Calculated properties

VMo2Te6 (C2/m) | r²SCAN+rVV10 | electric field gradient V<sub>zz</sub> at V: -3.13 ×10²¹ V/m² | η<sub>Q</sub>(V): 0.99 | size of the V NMR quadrupolar coupling C<sub>Q</sub>: 3.93 MHz | highest-frequency V NQR line: 0.755 MHz | electric field gradient V<sub>zz</sub> at Mo: -6.95 ×10²¹ V/m² | η<sub>Q</sub>(Mo): 0.89
orthorhombic BaSeO<sub>3</sub> (barium selenite) (Pnma, no. 62) | r2SCAN | electric field gradient V<sub>zz</sub> at Ba: -6.57 ×10²¹ V/m² | η<sub>Q</sub>(Ba): 0.08 | size of the Ba NMR quadrupolar coupling C<sub>Q</sub>: 37.5 MHz | highest-frequency Ba NQR line: 18.8 MHz | electric field gradient V<sub>zz</sub> at Se: -34.5 ×10²¹ V/m² | η<sub>Q</sub>(Se): 0.03
monoclinic Fe<sub>2</sub>As<sub>3</sub>Se (Pm, no. 6) | r2SCAN | electric field gradient V<sub>zz</sub> at Se: -10.7 ×10²¹ V/m² | η<sub>Q</sub>(Se): 0.53
orthorhombic AlAuMgCa (Cmc2<sub>1</sub>, no. 36) | r2SCAN | electric field gradient V<sub>zz</sub> at Ca: 2.72 ×10²¹ V/m² | η<sub>Q</sub>(Ca): 0.72 | size of the Ca NMR quadrupolar coupling C<sub>Q</sub>: 2.68 MHz | highest-frequency Ca NQR line: 0.544 MHz | electric field gradient V<sub>zz</sub> at Mg: 1.01 ×10²¹ V/m² | η<sub>Q</sub>(Mg): 0.36
trigonal NiMoP<sub>8</sub> (P-31c, no. 163) | r2SCAN | electric field gradient V<sub>zz</sub> at Mo: 1.48 ×10²¹ V/m² | η<sub>Q</sub>(Mo): 0.00 | size of the Mo NMR quadrupolar coupling C<sub>Q</sub>: 0.789 MHz | highest-frequency Mo NQR line: 0.237 MHz | electric field gradient V<sub>zz</sub> at Ni: -0.20 ×10²¹ V/m² | η<sub>Q</sub>(Ni): 0.00
Ti4MoNi3 (Pmmm) | r2SCAN | electric field gradient V<sub>zz</sub> at Mo: -9.08 ×10²¹ V/m² | η<sub>Q</sub>(Mo): 0.38 | size of the Mo NMR quadrupolar coupling C<sub>Q</sub>: 4.83 MHz | highest-frequency Mo NQR line: 1.41 MHz
cubic Mn<sub>7</sub>PbO<sub>12</sub> (Im-3, no. 204) | r²SCAN+U | electric field gradient V<sub>zz</sub> at Pb: 0.00 ×10²¹ V/m² | electric field gradient V<sub>zz</sub> at O: -7.75 ×10²¹ V/m² | η<sub>Q</sub>(O): 0.62 | size of the O NMR quadrupolar coupling C<sub>Q</sub>: 4.80 MHz | highest-frequency O NQR line: 1.35 MHz
C18H10Cl2N2O2 (P-1) | r²SCAN+rVV10 | electric field gradient V<sub>zz</sub> at O: -13.6 ×10²¹ V/m² | η<sub>Q</sub>(O): 0.45 | size of the O NMR quadrupolar coupling C<sub>Q</sub>: 8.41 MHz | highest-frequency O NQR line: 2.43 MHz | electric field gradient V<sub>zz</sub> at N: -5.94 ×10²¹ V/m² | η<sub>Q</sub>(N): 0.47
Zn5Ga (P-62m) | r2SCAN | electric field gradient V<sub>zz</sub> at Ga: 9.38 ×10²¹ V/m² | η<sub>Q</sub>(Ga): 0.00 | size of the Ga NMR quadrupolar coupling C<sub>Q</sub>: 38.8 MHz | highest-frequency Ga NQR line: 19.4 MHz
MoCoIr2 (Cmcm) | r2SCAN | electric field gradient V<sub>zz</sub> at Mo: -2.88 ×10²¹ V/m² | size of the Mo NMR quadrupolar coupling C<sub>Q</sub>: 1.53 MHz | highest-frequency Mo NQR line: 0.449 MHz | electric field gradient V<sub>zz</sub> at Co: -1.78 ×10²¹ V/m² | η<sub>Q</sub>(Co): 0.51
tetragonal Bi<sub>3</sub>SnPt<sub>4</sub>Ba<sub>2</sub> (P-4m2, no. 115) | r²SCAN+rVV10 | electric field gradient V<sub>zz</sub> at Ba: 1.20 ×10²¹ V/m² | η<sub>Q</sub>(Ba): 0.74 | size of the Ba NMR quadrupolar coupling C<sub>Q</sub>: 6.85 MHz | highest-frequency Ba NQR line: 3.72 MHz | electric field gradient V<sub>zz</sub> at Sn: -11.1 ×10²¹ V/m² | η<sub>Q</sub>(Sn): 0.00
Sc3HfRu4 (R-3m) | r2SCAN | electric field gradient V<sub>zz</sub> at Hf: 0.61 ×10²¹ V/m² | η<sub>Q</sub>(Hf): 0.00 | size of the Hf NMR quadrupolar coupling C<sub>Q</sub>: 49.4 MHz | highest-frequency Hf NQR line: 10.6 MHz
ScGa (Cmmm) | r2SCAN | electric field gradient V<sub>zz</sub> at Sc: -0.49 ×10²¹ V/m² | η<sub>Q</sub>(Sc): 0.19 | size of the Sc NMR quadrupolar coupling C<sub>Q</sub>: 2.60 MHz | highest-frequency Sc NQR line: 0.554 MHz | electric field gradient V<sub>zz</sub> at Ga: -5.74 ×10²¹ V/m² | η<sub>Q</sub>(Ga): 0.79
rhombohedral Au<sub>12</sub>Ag<sub>5</sub>Ba<sub>2</sub> (R-3m, no. 166) | r2SCAN | electric field gradient V<sub>zz</sub> at Ba: 7.50 ×10²¹ V/m² | η<sub>Q</sub>(Ba): 0.00 | size of the Ba NMR quadrupolar coupling C<sub>Q</sub>: 42.8 MHz | highest-frequency Ba NQR line: 21.4 MHz
monoclinic GaSbO<sub>3</sub> (Cc, no. 9) | r2SCAN | electric field gradient V<sub>zz</sub> at Ga: -5.69 ×10²¹ V/m² | η<sub>Q</sub>(Ga): 0.43 | size of the Ga NMR quadrupolar coupling C<sub>Q</sub>: 23.5 MHz | highest-frequency Ga NQR line: 12.1 MHz | electric field gradient V<sub>zz</sub> at Sb: -34.9 ×10²¹ V/m² | η<sub>Q</sub>(Sb): 0.10
Pd7ZnBi2As2 (C2/m) | r2SCAN | electric field gradient V<sub>zz</sub> at Bi: -21.5 ×10²¹ V/m² | η<sub>Q</sub>(Bi): 0.26 | size of the Bi NMR quadrupolar coupling C<sub>Q</sub>: 219 MHz | highest-frequency Bi NQR line: 36.3 MHz | electric field gradient V<sub>zz</sub> at As: -6.51 ×10²¹ V/m² | η<sub>Q</sub>(As): 0.09